[r2SCAN] SrNiC (Cm): volume of the conventional unit cell = 314.5 Å³, number of atoms in the cell = 18
[r2SCAN+rVV10] CaMn2O4 marokite: volume of the conventional unit cell (28 atoms) = 299.9 Å³
[r2SCAN] CdSiN2 (I-42d): volume of the conventional unit cell (Z = 4) = 188.0 Å³
[SevenNet-0+D3(BJ) (machine-learned potential)] InGaN2 (R3m): volume of the conventional unit cell (hexagonal axes) = 163.1 Å³, number of atoms in the cell = 12
[EAM (force field)] Ag5Au (Pmmm): volume of the conventional unit cell (Z = 1) = 101.7 Å³
[r2SCAN+rVV10] NiTeSe2 (P21): volume of the conventional unit cell = 186.0 Å³, number of formula units Z = 2
[r2SCAN] Pb7S5SeTe (R3m): volume of the conventional unit cell (hexagonal axes, 42 atoms) = 1181 Å³
[MACE-MPA-0 (machine-learned potential)] Au4Ag3Sn2 (C2/m): volume of the conventional unit cell = 349.1 Å³, number of atoms in the cell = 18, volume per atom = 19.39 Å³
[r2SCAN+rVV10] nitric acid monohydrate (R3c): volume of the conventional unit cell (hexagonal axes) = 417.6 Å³, number of atoms in the cell = 48
[r2SCAN] NaPtTl (F-43m): volume of the conventional unit cell (12 atoms) = 282.8 Å³, volume per atom = 23.57 Å³
[r2SCAN+U] Sr2CeUO6 (P21/c): volume of the conventional unit cell (20 atoms) = 323.4 Å³
[r2SCAN] Ca2ZnAs2 (Cmc21): volume of the conventional unit cell = 473.6 Å³, number of atoms in the cell = 20, volume per atom = 23.68 Å³
[PBEsol] TiTa2W2B4C3 (P-6m2): volume of the conventional unit cell (Z = 1) = 115.8 Å³
[vdW-DF3-opt1] LaIrGe (P4/nmm): volume of the conventional unit cell (6 atoms) = 128.4 Å³
[r2SCAN] lithium yttrium tungstate (P2/c): volume of the conventional unit cell = 291.8 Å³, number of atoms in the cell = 24, volume per atom = 12.16 Å³
[PBEsol] β-RuTa: volume of the conventional unit cell (2 atoms) = 30.91 Å³
[r2SCAN] Li2LaGa (Fm-3m): volume of the conventional unit cell (16 atoms) = 327.5 Å³, volume per atom = 20.47 Å³
[r2SCAN+rVV10] AcHgO6I (P312): volume of the conventional unit cell = 139.6 Å³, number of atoms in the cell = 9, volume per atom = 15.51 Å³
[r2SCAN+U] MgMn5O8 (I-4m2): volume of the conventional unit cell = 311.6 Å³, number of atoms in the cell = 28
[HSE06] Y2Co2In (Immm) (remark: doubtful): volume of the conventional unit cell = 213.2 Å³, number of atoms in the cell = 10
[r2SCAN+U] ZrTiVO6 (P2/c): volume of the conventional unit cell = 747.4 Å³, number of formula units Z = 8, volume per atom = 10.38 Å³
[r2SCAN] Th3Re5Si5 (Amm2): volume of the conventional unit cell (26 atoms) = 488.3 Å³, volume per atom = 18.78 Å³
[r2SCAN] K2TaSBr5 (I4mm): volume of the conventional unit cell (Z = 2) = 566.4 Å³
[r2SCAN] HfTa3Nb2C6 (P3m1): volume of the conventional unit cell = 136.3 Å³, number of atoms in the cell = 12, volume per atom = 11.36 Å³
[LDA] BaYS2F (P4/mmm): volume of the conventional unit cell (Z = 1) = 116.8 Å³
[TM] antiperovskite Fe3NiN: volume of the conventional unit cell (Z = 1) = 52.34 Å³
[optB86b-vdW] Ta2Te3 (C2/m): volume of the conventional unit cell = 524.0 Å³, number of formula units Z = 4, volume per atom = 26.20 Å³
[MACE-MPA-0+D3(BJ) (machine-learned potential)] K3NaSe4O10 (Pm): volume of the conventional unit cell = 333.3 Å³, number of formula units Z = 1
[r2SCAN+rVV10] ScInSe2 (R-3m): volume of the conventional unit cell (hexagonal axes, 12 atoms) = 300.1 Å³
[r2SCAN+rVV10] 1T-hafnium disulfide: volume of the conventional unit cell = 66.73 Å³, number of formula units Z = 1
[LDA] ScSbGe2Se5 (P3m1): volume of the conventional unit cell (Z = 1) = 204.8 Å³, volume per atom = 22.75 Å³
[SG4] sodium hexafluorostannate (P-31m): volume of the conventional unit cell (9 atoms) = 126.7 Å³